Formula  Space group  Functional  Remark  Result
hexagonal BeLiP  P63/mmc, #194  r2SCAN  -  cell volume V (Z = 2) 69.36 Å³; volume per atom 11.56 Å³
Hf2ZrN4  Cmcm  HSE06  -  volume of the unit cell 330.7 Å³; number of formula units Z 4
tetragonal Tl2CuAgS4  I-42m, #121  LDA  -  cell volume V 365.1 Å³; number of formula units Z 2
orthorhombic NiNbTe2  Pmna, #53  r²SCAN+rVV10  -  volume of the unit cell (16 atoms) 364.2 Å³
monoclinic Pt2Y6N  P21/c, #14  r2SCAN  -  volume of the unit cell (18 atoms) 433.6 Å³
cubic FeLuSr2O6  Fm-3m, #225  PBEsol  not the ground state  volume of the unit cell (40 atoms) 496.1 Å³
orthorhombic Bi2ZnCaSr  Cmc21, #36  r²SCAN+D3(BJ)-ATM  -  unit-cell volume (20 atoms) 616.0 Å³
trigonal ordered Ge0.75Si0.25O2  P3221, #154  r²SCANh  -  volume of the unit cell 478.8 Å³; number of atoms in the cell 36
ZnAlON  Pmn21  r2SCAN  -  cell volume (8 atoms) 87.84 Å³
orthorhombic ordered Sn0.25Si0.75  Imm2, #44  HSE06  -  volume of the conventional unit cell 372.8 Å³; number of atoms in the cell 16; volume per atom 23.30 Å³
thortveitite (Sc2Si2O7)  C2/m  r²SCAN+rVV10  -  volume of the unit cell (Z = 2) 251.5 Å³
Sc2InAlN4  P4mm  PBEsol  -  unit cell volume 87.47 Å³; number of formula units Z 1; volume per atom 10.93 Å³
orthorhombic Al5PtNiCo2Ru  Amm2, #38  HSE06  -  volume of the unit cell 247.1 Å³; number of atoms in the cell 20
tetragonal IrLaSi3  I4mm, #107  PBEsol  -  unit-cell volume 180.1 Å³; number of atoms in the cell 10
SnGe3O8  P2  PBEsol  -  cell volume (12 atoms) 118.8 Å³
tetragonal MnI2  I-42d, #122  r²SCAN+U  -  cell volume 502.8 Å³; number of formula units Z 4